First-principles data

K$_{2}$CePuO$_{6}$ in Fm$\bar{3}$m, no. 225 by r²SCAN → electron density of states mass 22 m_e, effective density of conduction states at 300 K 2.5e+21 per cm³, distance to the next conduction band of its spin 0.00 eV, hole mass 4.2 m_e, hole density of states mass 3.9 m_e, effective density of valence states at 300 K 2e+20 per cm³
Ba3CaSn2O9 in P-3m1, 119Sn Mössbauer spectrum by r²SCAN → isomer shift against CaSnO3 or SnO2 (Sn) 0.08 mm/s, quadrupole splitting (Sn) -0.01 mm/s, field gradient Vzz (Sn) 0.061 ×10²¹ V/m², field gradient's asymmetry (Sn) 0.00
Na$_{4}$MgTeO$_{6}$ in C2, no. 5, Mg monovacancy by HSE06 (remark: further charges may be stable) → transition level above valence band (+3/+2) 0.16 eV, transition level below conduction band (+3/+2) 4.45 eV, transition level above valence band (+2/-1) 1.19 eV, transition level below conduction band (+2/-1) 3.41 eV, transition level above valence band (-1/-2) 1.86 eV, transition level below conduction band (-1/-2) 2.75 eV
Sc$_{4}$RuIn in C2/c, no. 15 by r²SCAN → states at the Fermi level per eV per atom of its element (Sc 3d) 1.03, states at the Fermi level per eV per atom of its element (Ru 4d) 0.24, states at the Fermi level per eV per atom of its element (In 5s) 0.024, states at the Fermi level per eV per atom of its element (In 5p) 0.51
Na$_{2}$LaBiTe$_{4}$ in P2/m, no. 10 by r2SCAN+rVV10 → energy above hull 11 meV/atom, cohesive energy 3.52 eV/atom, density 5.65 g/cm³, formation energy with spin-orbit coupling -1.097 eV/atom
Th4SiPTe2 in P2/m by r2SCAN+rVV10 → volume 29 Å³/atom
Ti5VC4 in C2/m by r²SCAN → shear modulus 88.4 GPa, Young's modulus 230 GPa, Poisson ratio 0.30, density 4.80 g/cm³, hydrostatic bulk modulus 189 GPa, universal anisotropy index 2.0
dilithium tetraborate (Li$_{2}$B$_{4}$O$_{7}$) in I4$_{1}$cd, no. 110, calculated at 600 K by r²SCAN → cubic forces at classical thermal displacements percent of harmonic 16, four phonon percent of heat carrying phonons scattering 16, tunnelling percent of conductivity 54
HfNb$_{2}$Mo in P4/mmm, no. 123, +3% shear deformation between [001] and [100] by HSE06 (remark: without LO-TO splitting) → top optical phonon 227 cm-1
TaV$_{2}$S$_{6}$ in P$\bar{1}$, no. 2 by r2SCAN+rVV10 → states at the Fermi level per eV per atom of its element (Ta 5d) 0.31, states at the Fermi level per eV per atom of its element (V 3d) 0.26, states at the Fermi level per eV per atom of its element (S 3p) 0.063
Mg3BN3 in P63/mmc by a fit to the RPA's screening (on r2SCAN's bands) → inverse range of the screening 1.28 Å⁻¹
thallium selenide iodide (Tl$_{6}$SeI$_{4}$) in P4/mnc, no. 128 by rev-vdW-DF2 → energy of formation -0.6 eV/atom; vs expt.: formation enthalpy -609.7 kJ/mol (298 K, EMF)
potassium metathioborate (KBS$_{2}$) in R$\bar{3}$c, no. 167 by r²SCAN → hole Frohlich coupling 4.45, hole polaron binding 103 meV, hole polaron mass 4.2 m_e, mean longitudinal polar phonon 23 meV
strontium tin oxide (SrSnO$_{3}$) in Imma, no. 74, Sr monovacancy, at the allowed chemical potentials that minimize its formation energy by r2SCAN with HSE06 band edges (remark: The perfect crystal gains by a distortion that a defect or a carrier set off in another calculation, so it is probably unstable at 0 K, and these numbers are for the undistorted form) → formation energy with Fermi level at valence band top (charge +2) 3.06 eV, formation energy with Fermi level at valence band top (charge -1) 5.08 eV, formation energy with Fermi level at valence band top (charge -2) 6.31 eV
BaPd$_{12}$B$_{6}$ in R$\bar{3}$m, no. 166 by r²SCAN → resistivity times mean free path along worst axis 22.0 ×10⁻¹⁶ Ω m²
zinc zirconate (ZnZrO$_{3}$) in R$\bar{3}$c, no. 167 by r²SCAN → energy above hull 98 meV/atom, cohesive energy 5.94 eV/atom, density 5.65 g/cm³
NdRh3B2 in P6/mmm by r²SCAN → shear modulus 98.0 GPa, Young's modulus 255 GPa, Poisson ratio 0.30, density 9.78 g/cm³, hydrostatic bulk modulus 215 GPa, universal anisotropy index 0.91
Ir(001) on Sr-ended SrHfO3(010) (orthorhombic perovskite structure) by r2SCAN+rVV10 (remark: this method failed a lab check: a work of adhesion's change between two substrates) → work of separation 1.37 J/m², work of adhesion (at most twice the metal's surface energy) 1.37 J/m², contact angle 128 degrees
SrYGa$_{4}$ in I$\bar{4}$m2, no. 119 by r²SCAN → absorption of a small sphere in water (400 to 700 nm) 16 μm²/μm³, absorption of a small sphere in water (700 to 1350 nm) 8.2 μm²/μm³
Cs2KRbTe2 in P-4m2 by r²SCAN → lowest optical phonon at the zone centre (negative if imaginary) 34.41 cm⁻¹, mean electronic relative permittivity 3.263, long-wavelength refractive index (mean over directions) 1.806, birefringence (extraordinary less ordinary index) 0.000
SrCa2ZnN in Pmmm, Na substituting for Sr, 1 in 6 by MACE-MPA-0 (machine-learned potential) → substitution energy 0.8 eV
LaGaAl2 in Cmcm by r²SCAN → reflectance (450 nm) 61 %, reflectance (550 nm) 63 %, reflectance (633 nm) 65 %, reflectance (650 nm) 65 %
Rb$_{2}$CrCl$_{3}$F in Immm, no. 71 by r2SCAN+U+rVV10 → electrons per atom (filled shells, F 2p) 5.7, band centre from the valence band top (filled shells, F 2p) -6.16 eV
CsRbTiTe3 in C2/m by r2SCAN+rVV10 → energy above hull 18 meV/atom, cohesive energy 3.45 eV/atom, density 4.18 g/cm³, formation energy with spin-orbit coupling -1.102 eV/atom